Simulation summary

Q: What does r²SCAN give for the (101) surface of MnIrSi [Pnma]?
A: The work function is 4.48 eV.

Q: What does r²SCAN give for MgCdZn2O4 [I-42m]?
A: The volume is 12.8 Å³/atom.

Task: estimate the r²SCAN result for Sr2Fe2OSe2F2 [I4/mmm] (at 600 kelvin).
Answer: cubic forces at classical thermal displacements percent of harmonic 30, four phonon percent of heat carrying phonons scattering 24 and tunnelling percent of conductivity 14

Q: What does r²SCAN give for Y2ZrGe2 [P4/mbm]?
A: The field gradient Vzz (Y) is -0.66 ×10²¹ V/m², the field gradient's asymmetry (Y) is 0.13, the field gradient Vzz (Zr) is 4.48 ×10²¹ V/m², the field gradient's asymmetry (Zr) is 0.00, the quadrupole coupling size (Zr) is 19.1 MHz and the highest NQR line (Zr) is 5.72 MHz.

Q: What does r²SCAN+U give for FeGeO3 clinopyroxene?
A: The mean on site force constant (Fe) is 159 N/m, the mean on site force constant (Ge) is 561 N/m and the mean on site force constant (O) is 252 N/m.

Task: estimate the r²SCAN+U result for YCoF5 [C2/c].
Answer: rms displacement at 298 K (F, a) 0.136 Å, rms displacement at 298 K (F, b) 0.131 Å and rms displacement at 298 K (F, c) 0.140 Å

Q: What does r²SCAN give for ordered Ba0.5Ca0.5PtZn [P-3m1]?
A: The permittivity at 633 nm (ε1) is -3.7 and the permittivity at 633 nm (ε2) is 18.

Q: What does r²SCAN+rVV10 shifted to the HSE06 gap give for C14H7NaO8 [P-1]?
A: The onset of direct absorption at 1 per μm is 2.95 eV, the theoretical onset above band gap is 0.24 eV, the onset of direct absorption at 10 per μm is 3.02 eV, the direct absorption at 589 nm is 0.00 per μm and the efficiency of an ideal solar cell 0.5 μm thick by direct absorption is 5.6 %.

Q: What does PET-MAD-S 1.6 (machine-learned potential) give for AlB3PNAs2 [Cm]?
A: The shear modulus (Hill average) is 84.84 GPa, the Young's modulus (Hill average) is 212.0 GPa, the highest zone-centre vibration of the computed cell is 788.1 cm⁻¹, the Poisson's ratio (Hill average) is 0.249, the Vickers hardness (empirical estimate) is 12.81 GPa and the longitudinal speed of sound in a polycrystal is 7.819 km/s.

Q: What does r²SCAN+rVV10 give for La4GeSbTe2 [P2/m]?
A: The shear modulus is 33.4 GPa, the Young's modulus is 84.3 GPa, the Poisson ratio is 0.26, the density is 6.24 g/cm³, the hydrostatic bulk modulus is 58.8 GPa and the universal anisotropy index is 1.6.

Task: estimate the r²SCAN+rVV10 result for Sr(111) on V-ended V2AlC(0001) (211 MAX structure).
Answer: work of separation 2.00 J/m², work of adhesion (at most twice the metal's surface energy) 0.86 J/m², contact angle 0 degrees and spacing 2.91 Å

Q: What does r²SCAN+rVV10 shifted to the HSE06 gap give for Na4CaSi2Te6 [C2]?
A: The refractive index at 589 nm (perpendicular to the ab plane) is 2.49, the refractive index at 589 nm (along a) is 2.74 and the refractive index at 589 nm (along b) is 2.74.

Q: What does HSE06+SOC give for Si1−xGex (x = 0.25)/Si0.34375Ge0.625Sn0.03125 grown on Si0.75Ge0.25(001)?
A: The electron barrier from the first layer into the second is 0.167 eV, the hole barrier from the first layer into the second is -0.506 eV, the theoretical first layer's gap is 1.020 eV and the theoretical second layer's gap is 0.681 eV.

Task: estimate the r²SCAN result for SrMg2Ag4 [I4/mmm].
Answer: width of hyperbolic range 0.00 eV and mean interband ε2 from 800 to 2500 nm 42

Task: estimate the r²SCAN result for the neutral V(N) defect in MgAl2N2 [R-3m].
Answer: change of the net moment by a vacancy 0.00 μB

Q: What does r²SCAN+rVV10 give for amorphous Ga0.5Zn0.5O1.25 (remark: a learned potential made the glass; this method failed its lab check; its conductivities tend to be low)?
A: The Allen-Feldman thermal conductivity (600 K) is 0.896 W/(m K).

Task: estimate the r²SCAN result for Ti6IrC4 [Cmcm].
Answer: volume 11.9 Å³/atom

Q: What does r²SCAN+rVV10 give for C4H10CuN12 [P21/c]?
A: The energy above hull is 300 meV/atom, the cohesive energy is 4.20 eV/atom and the density is 2.10 g/cm³.

Task: estimate the r²SCAN+rVV10 result for Sn3SbSe6 [P21/m].
Answer: nearest neighbours (Sn–Se) 2.70 Å and nearest neighbours (Sb–Se) 2.75 Å

Q: What does r²SCAN give for Pd6Ag2BAs [R-3]?
A: The nearest neighbours (Pd–B) is 2.07 Å, the nearest neighbours (Pd–As) is 2.48 Å and the nearest neighbours (Ag–As) is 2.67 Å.

Q: What does r²SCAN give for a neutral S vacancy in CdHgS2 [I-42d] (32-atom cell, from the pure elements)?
A: The formation energy is 1.90 eV.

Task: estimate the PET-MAD-S 1.6 (machine-learned potential) result for RhZnCu4 [F-43m].
Answer: longitudinal speed of sound in a polycrystal 4.689 km/s, transverse speed of sound in a polycrystal 2.272 km/s and elastic Debye temperature 328.3 K

Q: What does r²SCAN give for Sm6IrO12 [R-3] (remark: 4f levels left out)?
A: The energy above hull is 0.0 meV/atom, the density is 7.76 g/cm³, the net moment without 4f moments is 0.00 μB per formula unit and the formation energy with spin-orbit coupling is -3.150 eV/atom.

Q: What does r²SCAN give for Cs4Cd3F10 [I4/mmm]?
A: The formation energy is -2.75 eV/atom.

Task: estimate the r²SCAN result for Hf2Co2Ga [Immm].
Answer: mean Bader charge (Hf) 1.44 e, mean Bader charge (Co) -1.20 e and mean Bader charge (Ga) -0.48 e

Task: estimate the r²SCAN+rVV10 with HSE06 band edges result for a TiRu(111)/WO3(001) Schottky contact (remark: this method failed a lab check: a barrier's change between two metals on one substrate).
Answer: electron barrier -0.746 eV and hole barrier 2.41 eV

Q: What does r²SCAN give for Ca4Mg3 [P6/mmm]?
A: The interband ε2 (3 eV) is 2.0 and the interband ε2 (5 eV) is 3.1.

Q: What does HSEsol give for a (100)-oriented surface of TiPt2Zn2 [C2/m] (slab thickness = 9.2 Å)?
A: The theoretical band gap is 0.00 eV.

Task: estimate the r²SCAN result for Cu2Ge(PO4)2(OH)2·4H2O [P21/c].
Answer: electron density of states mass 14 m_e, effective density of conduction states at 300 K 1.3e+21 per cm³, distance to the next conduction band of its spin 0.00 eV, hole mass 27 m_e, hole density of states mass 20 m_e and effective density of valence states at 300 K 2.2e+21 per cm³

Task: estimate the HSE result for Hf2SnS3Te3 [P3m1] (remark: doubtful: it includes the strain energy of another functional's geometry).
Answer: formation energy -0.91 eV/atom

Task: estimate the r²SCAN result for a (102)-oriented surface of CdSnGeAsP [P1] (remark: may be polar).
Answer: surface energy 0.72 J/m2

Q: What does r²SCAN give for CdGe2O5 [P-1]?
A: The highest phonon frequency is 888 cm-1, the mean phonon frequency is 388 cm-1, the Debye temperature of the mean phonon frequency is 744 K, the widest phonon gap is 48 cm-1, the zero point energy is 72.2 meV/atom and the isochoric specific heat at 298 K is 0.434 J/(g K).